Si on Al's site in La2ScAlO6 in P21/c (in the growth that favours it most) was studied in r2SCAN with HSE06 band edges (remark: further charges may be stable), where its formation energy with Fermi level in mid gap equals -0.28 eV.
monoclinic La2C2P4ClF in Pm was studied in r2SCAN+SOC (remark: doubtful: the gap is so narrow that the bands may be inverted), where its mean electron mass equals 0.62 electron masses.
Within r2SCAN with HSE06 band edges, a rhodium interstitial (Rh_i) in rhombohedral ScRhF6 in R-3 (in the growth environment that most promotes this defect) is found to have a formation energy with Fermi level at valence band top (charge +2) of -0.25 eV, a formation energy with Fermi level at valence band top (charge 0) of 3.83 eV and a formation energy with Fermi level at valence band top (charge -1) of 7.62 eV.
orthorhombic Mg5ZnN4 in Pmmn (absolute temperature 600 K) was studied in r2SCAN, where its frequency below which heat is carried in 100 nm grains (50%) equals 96 cm-1 and its frequency below which heat is carried in 100 nm grains (90%) equals 370 cm-1.
Within r2SCAN shifted to the HSE06 gap, triclinic K2SiO2S in P-1 is found to have an onset of direct absorption at 1 per μm of 5.15 eV, a theoretical onset above band gap of 0.37 eV, an onset of direct absorption at 10 per μm of 6.39 eV, a direct absorption at 589 nm of 0.00 per μm and an efficiency of an ideal solar cell 0.5 μm thick by direct absorption of 0.0 %.
Pb4SSe2Te in R3m was studied in r2SCAN+SOC, where its hole mass (harmonic mean over directions) equals 0.599 m_e.
Within r2SCAN, the (001) monoclinic Sc5TaC4 surface in C2/m (terminated by Sc over Sc and C) is found to have a work function of 3.61 eV.
Experiment gives InPO4 (Cmcm) a band gap of 4.5 eV (orthorhombic). CrVO4-type InPO4 in Cmcm was studied in HSE06, where its theoretical least direct gap equals 4.75 eV and its theoretical band gap with spin-orbit coupling equals 4.46 eV.